At the r2SCAN meta-GGA level, NdRe₂ (space group P6₃/mmc, #194) shows a volume-specific absorption cross-section σ_abs/V of a small sphere in H₂O (400–700 nm) of 12 μm²/μm³ and a volume-specific absorption cross-section σ_abs/V of a small sphere in H₂O (700–1350 nm) of 3.2 μm²/μm³.
At the r²SCAN+U level, pyroxene NaGe₂VO₆ shows a 1D u_rms(Na) at 0 K of 0.065 Å, a 1D u_rms(Ge) at 0 K of 0.035 Å, a 1D u_rms(V) at 0 K of 0.038 Å and a 1D u_rms(O) at 0 K of 0.057 Å.
According to HSE12s, Zr₆C₃O₂ (space group C2/m, #12) has a DOS within ~0.4 eV of E_F of 0.249 states/eV per atom.
According to r2SCAN meta-GGA, Mg₂GaTaN₄ (space group Pmn2₁, #31) (at a temperature of 600 K) has a median MFP of heat-carrying phonons of 110 nm, a median group velocity of heat-carrying phonons of 3.3 km/s and a median τ of heat-carrying phonons of 31 ps.
According to r2SCAN meta-GGA, FeNiIr4Ga2 (space group P4/mmm) has a bulk resistivity times mean free path along the axis where the product is largest of 16.3 ×10⁻¹⁶ Ω m² and a degree of spin polarization of the current of 63 %.
According to r2SCAN meta-GGA, SrSiTeO₆ (space group P3̄1c, #163) has an electron band mass of 0.59 m0.
At the r²SCAN with HSE06 band edges level, interstitial H in ScAl3N4 (space group Cm) (in the growth that favours it most) shows a charge-state +1 formation energy (E_F at the VB maximum) of -1.07 eV and a charge-state -1 formation energy (E_F at the VB maximum) of 5.03 eV.
According to r²SCAN + SOC, BaZr4(PO4)6 (space group R-3) has an energy separation of the spin-split valence bands of 0.00 meV, a valence-band spin-splitting constant of 0.00 eV Å, an energy separation of the spin-split conduction bands of 0.00 meV and a k-linear conduction-band spin-splitting coefficient of 0.00 eV Å.
According to r²SCAN+D3(BJ), Ag₂SnCl₆ (space group R3̄, #148) ((0001) plane strained biaxially by -2%) (remark: doubtful) has a maximum first-shell Cl–neighbour separation r_max of 2.945 Å.
According to rev-vdW-DF2, nitrogen (N) (space group Immm, #71) has a median of the optical transition energies of 10.80 eV.
At the band alignment in G0W0 (on r²SCAN's bands) level, the (001) facet of Sb₃AsTe₆ (space group Pmc2₁, #26) (remark: from the mean of two unlike faces) shows a surface G0W0 ionization potential of 5.16 eV and an EA (G0W0, most stable surface) of 4.52 eV.
According to r2SCAN meta-GGA, Cr₆C₂N (space group P3̄1m, #162) has a magnetization M of 0.00 Bohr magnetons per atom.
At the r²SCAN + SOC level, positive charge carriers (holes) in Ag₅AuF₆ (space group C2/m, #12) (remark: The undoped crystal's own electrons and holes change the coefficient by 10 μV/K or more up to 10¹⁸ per cm³ at 600 K and up to 10²⁰ at 900 K, and the second set's often at heavier doping and lower temperature too. Those values, of which some even have their sign reversed, hang on the gap, and on giving electrons and holes the same relaxation time. r2SCAN usually makes a gap too narrow. HSE06 gives these bands a gap of 1.76 eV) shows a peak τ-scaled power factor σS²/τ at 300 K of 16 ×10¹⁰ W/(m K² s), a peak τ-scaled power factor σS²/τ at 600 K of 28 ×10¹⁰ W/(m K² s) and a peak τ-scaled power factor σS²/τ at 900 K of 32 ×10¹⁰ W/(m K² s).
At the r²SCAN + SOC level, positive charge carriers (holes) in SrGa₂Sb₂O₇ (space group R32, #155) shows a peak τ-scaled power factor σS²/τ at 300 K of 18 ×10¹⁰ W/(m K² s), a peak τ-scaled power factor σS²/τ at 600 K of 27 ×10¹⁰ W/(m K² s) and a peak τ-scaled power factor σS²/τ at 900 K of 28 ×10¹⁰ W/(m K² s).
At the DFT (PBEsol) level, Ag₅Al (space group P6̄2m, #189) shows a ρ(300 K) of 4.9 uOhm cm.
At the r²SCAN with hybrid band edges level, the a-NbYO₄–GaN interface (remark: a learned potential made the glass; this method failed a lab check: barrier for electrons) shows a ΔE_c (NbYO₄ minus GaN) of 0.962 eV.